Calculated properties

- BiRbTe₂ (R3̄m): r2SCAN+rVV10 constant-volume heat capacity (Cv, 50 K) 66.0 J/(mol K), constant-volume heat capacity (Cv, 100 K) 88.8 J/(mol K), constant-volume heat capacity (Cv, 200 K) 96.8 J/(mol K), constant-volume heat capacity (Cv, 298 K) 98.4 J/(mol K), constant-volume heat capacity (Cv, 600 K) 99.6 J/(mol K), constant-volume heat capacity (Cv, 1000 K) 99.6 J/(mol K)